Mo2SSe2Te in P3m1, No. 156, using the Hf2SSe2Te cell parameters by r2SCAN → density of states N(E) averaged over approximately E_F ± 0.2 eV 0.666 states/eV per atom, degree of spin polarisation around E_F 98.16 %, largest local spin magnetic moment μ_spin 2.121 μB